DFT results

compound & space group & method & remark & result \\
\hline
ScHf$_{2}$Ir$_{2}$PtSb$_{3}$ & P3m1, no. 156 & r2SCAN & - & crystallographic density D$_{x}$ 11.83 g/cm3; signed distance to the hull of all other phases (positive above) 10 meV per atom; crystal binding energy relative to isolated atoms 6.05 eV/atom \\
YTa$_{3}$O$_{9}$ & P2$_{1}$/m, no. 11 & r2SCAN & - & crystallographic density D$_{x}$ 8.01 g/cm3; signed distance to the hull of all other phases (positive above) 1 meV per atom; crystal binding energy relative to isolated atoms 7.43 eV/atom \\
MgTa$_{2}$O$_{5}$ & Pca2$_{1}$, no. 29 & r2SCAN & - & crystallographic density D$_{x}$ 8.62 g/cm3; signed distance to the hull of all other phases (positive above) 15 meV per atom; crystal binding energy relative to isolated atoms 6.94 eV/atom \\
melt-quenched amorphous Sb–P–S (23 at.% Sb, 5 at.% P and 72 at.% S) & - & r2SCAN+rVV10 & a learned potential made the glass & dens. 3.235 g/cm3; elastic modulus 16.278 GPa; bond length (mean) 2.359 Å; E$_{form}$ -0.125 eV/atom \\
MnCo$_{5}$Al$_{4}$ & P4/mmm, no. 123 & r2SCAN & - & crystallographic density D$_{x}$ 6.65 g/cm3; signed distance to the hull of all other phases (positive above) 16 meV per atom; crystal binding energy relative to isolated atoms 4.57 eV/atom; D(E$_{F}$) 0.26 per eV per atom \\
NiAlGe$_{2}$ & P-3m1, no. 164 & r2SCAN & - & crystallographic density D$_{x}$ 5.49 g/cm3; signed distance to the hull of all other phases (positive above) 38 meV per atom; crystal binding energy relative to isolated atoms 4.30 eV/atom; D(E$_{F}$) 0.21 per eV per atom \\
melt-quenched amorphous In–Se–S (6 at.% In, 67 at.% Se and 27 at.% S) & - & r2SCAN+rVV10 & a learned potential made the glass & dens. 3.829 g/cm3; elastic modulus 12.492 GPa; mean coordination number (MCN) 2.213; bond length (mean) 2.357 Å; E$_{form}$ 0.018 eV/atom \\
a-Zr–Mo–Ni (51 at.% Zr, 35 at.% Mo and 14 at.% Ni) & - & r2SCAN & a learned potential made the glass & dens. 7.835 g/cm3; mean coordination number (MCN) 12.553; bond length (mean) 3.006 Å; E$_{form}$ 0.051 eV/atom \\